Calculated properties

| compound | space group | case | method | remark | result | experiment |
|---|---|---|---|---|---|---|
| Ni2MnGa | Fm-3m | - | revPBE | - | unit cell dimension a 5.849 angstrom | a = 5.82 Å (L2_1 Heusler, approximate, above martensitic transformation temperature, neutron diffraction) |
| alpha-Si₃N₄ | P31c | Si-on-N antisite (Si_N), 2a position with (x, y, z) = (0, 0, 0.29) | r²SCAN with HSE06 band edges | further charges may be stable | 0–0 transition energy for hole capture starting from charge state -1 4.44 eV; Franck-Condon shift dFC for capture of a hole by a center of charge -1 0.77 eV; ⟨ħω⟩ (h⁺ capture, initial q = -1) 86 meV; Huang–Rhys factor S (lower bound, hole capture, q = -1) 8.9; crossing-point barrier for nonradiative multiphonon hole capture by the center in charge state -1 4.39 eV; photoluminescence peak energy for radiative recombination of a valence-band hole with the defect in charge state -1 3.67 eV | - |
| Zr₅AlPb₂ | I4/mcm | - | r2SCAN meta-GGA | - | formation energy -0.4 eV/atom | - |
| B2 ScCu | Pm-3m | - | r2SCAN meta-GGA | - | temperature coefficient of resistance (TCR) at 300 K 0.35 % per K; 77 K resistivity 4.7 μΩ·cm; electrical resistivity ρ at 300 K of a 8 nm wire oriented along the most favourable of the three axes 30 μΩ·cm; current-weighted electron mean free path at 300 K 4.1 nm; τ_Drude (300 K) 6.8 fs; carrier thermal conductivity at 300 K according to the Wiedemann–Franz law 31 W/m-K | - |